First-principles data

| Formula | Symmetry | Case | Theory | Remark | Result |
|---|---|---|---|---|---|
| RhIrMnTa | I-4m2 | Ir_Ta⁰ center, 32-atom supercell | HSE06 hybrid DFT | - | average DOS within approximately ±0.4 eV of the Fermi level 0.356 states/eV per atom; spin polarisation near the Fermi level -9.49 %; net magnetic moment of the simulation cell (spin only) 1.011 μB; maximum local spin moment 4.188 μB |
| CuRh2Hf3 | P4/mmm | - | HSE06 hybrid DFT | - | average DOS within approximately ±0.4 eV of the Fermi level 0.561 states/eV per atom |
| VTi3C3 | Cmcm | - | rev-vdW-DF2 | doubtful: the average over energy may be far from the value at the Fermi level itself, and can even change the other way | average DOS within approximately ±0.4 eV of the Fermi level 0.466 states/eV per atom |
| SnSi3CGe3 | Pmm2 | P substituting for C, 1 in 4 | r2SCAN meta-GGA | - | average DOS within approximately ±0.4 eV of the Fermi level 0.119 states/eV per atom |
| AgAu2Te4 | C2/c | N_i⁰ center, 28-atom supercell | HISS | - | average DOS within approximately ±0.4 eV of the Fermi level 0.298 states/eV per atom |
| Al3Zr5N | P6_3/mcm | Ga_Al center, site fraction 1/12 | r2SCAN-L | - | average DOS within approximately ±0.4 eV of the Fermi level 0.696 states/eV per atom |
| Sn4InAg15 | P4/mmm | In_Ag⁰ center (site 3 of 6), 40-atom supercell | r2SCAN meta-GGA | - | average DOS within approximately ±0.4 eV of the Fermi level 0.307 states/eV per atom |
| Co3Al2Se6 | R3 | spins parallel | DFT (PBEsol) | - | average DOS within approximately ±0.4 eV of the Fermi level 0.717 states/eV per atom; spin polarisation near the Fermi level -16.61 %; maximum local spin moment 1.259 μB |
| Y4As3Te | Pmmm | - | r2SCAN+rVV10 | - | average DOS within approximately ±0.4 eV of the Fermi level 0.234 states/eV per atom |
| Bi8Pd3Pt | R-3 | - | HISS | - | average DOS within approximately ±0.4 eV of the Fermi level 0.351 states/eV per atom |
| Au4Ag2Sn3 | C2/m | - | BEEF-vdW | - | average DOS within approximately ±0.4 eV of the Fermi level 0.327 states/eV per atom |
| NbPt3S3Se5 | P3m1 | +2.25% uniaxial strain along [0001] | DFT-LDA | - | average DOS within approximately ±0.4 eV of the Fermi level 0.309 states/eV per atom |